According to r²SCAN+rVV10, Ir3Te8 [R-3] has a volume of the unit cell (hexagonal axes) of 807.5 Å³ and a number of formula units Z of 3.

According to r²SCAN, Ca2Cu12Al5 [R-3m, No. 166] has a volume of the unit cell (hexagonal axes) of 825.4 Å³, a number of atoms in the cell of 57 and a volume per atom of 14.48 Å³.

At the r²SCAN level, AcPt3 [P63/mmc, No. 194] shows a volume of the unit cell of 483.4 Å³ and a number of atoms in the cell of 24.

At the PET-MAD-S 1.6 (machine-learned potential) level, Cs2ScInBr6 [Fm-3m] shows a volume of the unit cell (40 atoms) of 1518 Å³.

At the PBEsol+D3(BJ) level, low quartz (SiO2) shows a volume of the unit cell (9 atoms) of 111.5 Å³ and a volume per atom of 12.39 Å³.

At the GGA-PBE level, LiSr2CBr [P4/mmm, No. 123] shows a volume of the unit cell (Z = 1) of 126.3 Å³.

At the GGA-PBEsol level, NaFeAs [P4/nmm, No. 129] shows a volume of the unit cell (Z = 2) of 102.4 Å³.

According to r²SCAN, cubic K2PtI6 has a volume of the unit cell (36 atoms) of 1432 Å³ and a volume per atom of 39.77 Å³.

At the r²SCAN level, TlPtF6 [R-3, No. 148] shows a volume of the unit cell (hexagonal axes) of 769.4 Å³, a number of formula units Z of 6 and a volume per atom of 16.03 Å³.

According to r²SCAN, TiTaGe4 [F222] has a volume of the unit cell (24 atoms) of 383.8 Å³ and a volume per atom of 15.99 Å³.

According to r²SCAN, La3HgN [Imma, No. 74] has a volume of the unit cell (Z = 4) of 532.8 Å³.

At the GGA-PBE level, IrIn6Si2O8 [Fm-3m, No. 225] shows a volume of the unit cell of 1044 Å³ and a number of formula units Z of 4.